r²SCAN+rVV10 with HSE06 band edges predicts that SiGe(110) (F-43m)/indium antimonide (110) (F-43m) has a valence band offset E<sub>v</sub>(film) − E<sub>v</sub>(substrate) of 0.43 eV and a conduction band offset E<sub>c</sub>(film) − E<sub>c</sub>(substrate) of 1.35 eV.
r²SCAN+rVV10 with HSE06 band edges gives strontium sulfide (100) (Fm-3m)/LaOS(201) (Cmce) a valence band offset E<sub>v</sub>(film) − E<sub>v</sub>(substrate) of -0.728 eV and a conduction band offset E<sub>c</sub>(film) − E<sub>c</sub>(substrate) of 0.175 eV.
r²SCAN with spin–orbit coupling gives K8As2Se (Immm) a VB spin splitting of 0.00 meV, an α (VB spin splitting) of 0.00 eV Å, a conduction-band spin splitting of 0.00 meV and a CB spin-splitting coefficient α of 0.00 eV Å.
r²SCAN with HSE06 band edges gives aluminum incorporated on the zinc sublattice (Al<sub>Zn</sub>) in ZnSiAsP (No. 9) a (+1/0) level relative to the valence band maximum of 1.77 eV and a donor ionization energy (+1/0) of 0.04 eV.
PBEsol+DMFT at 600 K with a fixed double counting gives Fe3Ir5 (Cmmm) a smaller of the magnetic-ion shares of the valence and conduction band edge states in DMFT, taken as 0 when no gap exists or a wide band sets it of 0.00 %.
r²SCAN+rVV10 gives a-SiSe (atomic ratio Si:Se = 10:90) (remark: a learned potential made the glass; this method failed its lab check; its conductivities tend to be low) a κ<sub>AF</sub> at 100 K of 0.114 W/(m·K), a κ<sub>AF</sub> at 150 K of 0.120 W/(m·K), a κ<sub>AF</sub> at 200 K of 0.122 W/(m·K), a κ<sub>AF</sub> at 250 K of 0.124 W/(m·K), a κ<sub>AF</sub> at 400 K of 0.125 W/(m·K) and a κ<sub>AF</sub> at 500 K of 0.125 W/(m·K).
r²SCAN with spin–orbit coupling predicts that Cr3Rh4Ge (I4/mmm) has an orbital contribution to the Rh magnetic moment with spins oriented along the c axis of 0.007 μB and an orbital magnetic moment of rhodium with spins along the a axis of 0.007 μB.
r²SCAN+U predicts that SrCuV<sub>2</sub>O<sub>7</sub> (No. 62) has a V<sub>zz</sub> at the Sr nucleus of -4.67 ×10²¹ V/m², a (V<sub>xx</sub> − V<sub>yy</sub>)/V<sub>zz</sub> at the Sr site of 0.49, a magnitude of the Sr quadrupole coupling constant of 34.4 MHz, a highest ν<sub>NQR</sub>(Sr) of 5.62 MHz, a V<sub>zz</sub> at the Cu nucleus of -19.3 ×10²¹ V/m² and a (V<sub>xx</sub> − V<sub>yy</sub>)/V<sub>zz</sub> at the Cu site of 0.00.
DFT (r2SCAN) gives Rb<sub>2</sub>Pu<sub>3</sub>RuO<sub>12</sub> (No. 3) an effective hole mass m<sub>h</sub> parallel to [10−1] of 2.6 m₀ and a hole mass m<sub>h</sub> at 21 degrees from [101] of 5.8 m₀.
DFT (r2SCAN) predicts that LiAc<sub>2</sub>BiO<sub>6</sub> (No. 14) has an energy above the convex hull of 0.0 meV/atom, a cohesive energy (E<sub>coh</sub>) of 5.36 eV per atom, a mass per unit volume of 8.86 g cm⁻³ and a formation energy E<sub>f</sub> calculated with spin–orbit coupling (SOC) of -2.520 eV per atom.
r²SCAN with spin–orbit coupling predicts that CuTi2Te4 (Fd-3m) has an orbital magnetic moment of copper with spins along the a axis of 0.003 μB, an orbital magnetic moment of titanium with spins along the a axis of -0.011 μB and an orbital magnetic moment of tellurium with spins along the a axis of 0.003 μB.
r²SCAN with spin–orbit coupling gives ZnSnSbAs (No. 160) (remark: The undoped crystal's own electrons and holes change the coefficient by 10 μV/K or more up to 10¹⁹ per cm³ at 300 K, up to 10²⁰ at 600 K and up to 10²⁰ at 900 K, and the second set's often at heavier doping and lower temperature too. Those values, of which some even have their sign reversed, hang on the overlap, and on giving electrons and holes the same relaxation time. r2SCAN can close a real gap. HSE06 gives these bands a gap of 0.24 eV) a Seebeck coefficient S of the undoped material at room temperature of -47 μV K⁻¹, a Seebeck coefficient S of the undoped material at 600 K of -62 μV K⁻¹ and a Seebeck coefficient S of the undoped material at 900 K of -61 μV K⁻¹.
DFT (r2SCAN) predicts that ScCu2Zn5 (Immm) has a magnitude of the Cu quadrupole coupling constant of 17.4 MHz and a highest ν<sub>NQR</sub>(Cu) of 8.78 MHz.
DFT (r2SCAN) gives the (101) surface of Li2BiS3 (P-1) a surface energy γ of 0.32 J m⁻².
r²SCAN+rVV10 with HSE06 band edges gives interstitial H in Sb2Te2S (R-3m) (in the growth that favours it most) a defect formation energy E^f for a mid-gap Fermi level of 1.52 eV.
DFT (r2SCAN) gives PuIr<sub>2</sub>Si<sub>2</sub> (No. 129) a magnetic moment of 0.00 μB/atom.
DFT (PBEsol) predicts that Ba<sub>2</sub>AuIn<sub>3</sub> (No. 8) (under 8 GPa) has a softest optical mode frequency at q = 0 (negative if unstable) of 53.13 cm⁻¹.
DFT (r2SCAN) gives MnNi7As2 (I4/mmm) a V<sub>zz</sub> at the Mn nucleus of -0.85 ×10²¹ V/m², a (V<sub>xx</sub> − V<sub>yy</sub>)/V<sub>zz</sub> at the Mn site of 0.00, a magnitude of the Mn quadrupole coupling constant of 6.75 MHz, a highest ν<sub>NQR</sub>(Mn) of 2.03 MHz, a V<sub>zz</sub> at the As nucleus of 0.18 ×10²¹ V/m² and a (V<sub>xx</sub> − V<sub>yy</sub>)/V<sub>zz</sub> at the As site of 0.00.
DFT (PBEsol) gives NaAgH3 (I4/mmm) a stiffness matrix element C33 of 109.1 GPa, a stiffness matrix element C44 of 26.92 GPa, a Poisson's ratio (Hill) of 0.300, a polycrystalline longitudinal sound velocity of 4.888 km/s, a transverse elastic wave velocity in the polycrystal of 2.610 km/s and a Debye temperature from elastic constants of 399.0 K.
r²SCAN+rVV10 predicts that SrCaZnSbP (Cmc21) (at 300 K) has an a-axis κ<sub>ph</sub> within one 100 nm crystallite of 2.0 W/(m·K), a lattice thermal conductivity κ<sub>L</sub> of an individual 100 nm crystallite along the b axis of 0.78 W/(m·K) and a lattice thermal conductivity κ<sub>L</sub> of an individual 100 nm crystallite along the c axis of 1.1 W/(m·K).
r²SCAN+rVV10 with HSE06 band edges predicts that Zr<sub>2</sub>Se(110) (Pnnm)/beryllium telluride (110) (F-43m) (remark: this method failed a lab check: a barrier's change between two metals on one substrate) has an electron barrier height of 1.10 eV and a hole barrier height of 1.28 eV.
DFT (r2SCAN) predicts that FeCo<sub>5</sub> (No. 65) has a Fe 3d electron count per atom (filled states) of 6.7, a band center ε_3d − E<sub>F</sub> of occupied Fe states of -3.11 eV, a Co 3d electron count per atom (filled states) of 7.8 and a band center ε_3d − E<sub>F</sub> of occupied Co states of -2.84 eV.
r²SCAN+rVV10 predicts that LaSbS<sub>2</sub>Br<sub>2</sub> (No. 14) has an energy above the convex hull of 0.0 meV/atom, a cohesive energy (E<sub>coh</sub>) of 4.22 eV per atom, a mass per unit volume of 4.75 g cm⁻³ and a formation energy E<sub>f</sub> calculated with spin–orbit coupling (SOC) of -1.522 eV per atom.
CHGNet 0.3.0 (machine-learned potential) gives ordered PuAs<sub>0.75</sub>P<sub>0.25</sub> (No. 221) (+0.5% isotropic strain within the (001) plane) an energy difference ΔE with respect to the unstrained lattice of 0.378 meV/atom and an average in-plane stress (tensile positive) of 0.509 GPa.